DFT results

r²SCAN+rVV10 run on Tl2Zr(BO3)2 (R-3m) finished: calculated Eg (direct) = 4.02 eV, calculated band gap with SOC = 3.73 eV
HSE06 hybrid DFT run on CsPuWO6 (Imma) finished: calculated Eg (direct) = 2.34 eV
HSE06 hybrid DFT run on Cu4P3Se4 (P-1) finished: calculated Eg (direct) = 1.91 eV, calculated band gap with SOC = 1.69 eV
HSE06 hybrid DFT run on rock-salt AgF (Fm-3m) finished: calculated Eg (direct) = 3.07 eV; vs lab value: smallest direct gap 4.63 eV (single crystal, direct transition at zone centre)
HSE06 hybrid DFT run on Ag3(AsF6)F6 (P-1) finished: calculated Eg (direct) = 1.68 eV
HSE06 hybrid DFT run on InVSbO6 (C2/c) finished: calculated Eg (direct) = 2.77 eV, calculated band gap with SOC = 2.67 eV
HSE06 hybrid DFT run on AgCuInGaTe4 (I-4) finished: calculated Eg (direct) = 1.09 eV, calculated band gap with SOC = 0.86 eV
r²SCANh run on ordered MgSiAs0.5P1.5 (C2) finished: calculated Eg (direct) = 2.03 eV, calculated band gap with SOC = 2.02 eV, density = 2.65 g cm⁻³, formation energy with respect to competing phases = 3 meV atom⁻¹